Simulation summary

| Formula | Space group | System | Theory | Result |
|---|---|---|---|---|
| orthorhombic Na4CoAuO5 | Cmcm, No. 63 | - | r²SCAN+U | mean spins with what they induce (Co) 4 μB |
| Ta2O5 | Cm | - | DFT (r2SCAN) | mean longitudinal polar phonon 74 meV |
| orthorhombic Y2Si | Cmcm, No. 63 | - | DFT (r2SCAN) | formation energy -0.64 eV/atom |
| hexagonal CsK4AgP2 | P63/mmc, No. 194 | - | r²SCAN+rVV10 | electron density of states mass 0.28 m_e; effective density of conduction states at 300 K 3.7e+18 per cm³; distance to the next conduction band 0.77 eV; hole mass 6.8 m_e; hole density of states mass 15 m_e; effective density of valence states at 300 K 1.4e+21 per cm³ |
| KTi(CN2)2 | P-3m1 | double counting: fixed, bands: r2scan, kelvin: 600 | r²SCAN+DMFT at 600 K with a fixed double counting | magnetic ions' share of the states at the poorer edge of the gap by DMFT, taken as 0 if there is no gap or a wide band sets it 89 % |
| tetragonal Au2InGaTe4 | I-4, No. 82 | - | r²SCAN+rVV10 | interband ε2 (3 eV) 9.5; interband ε2 (5 eV) 8.5 |
| Li16Ta2ON8 | R-3 | (10-14) surface, ending in Li2N over Li | DFT (r2SCAN) | outer atoms move out from slab middle (N) -0.14 Å |
| tetragonal Fe4IrGa | P4/mmm, No. 123 | - | DFT (r2SCAN) | interband ε2 (3 eV) 16; interband ε2 (5 eV) 7.0 |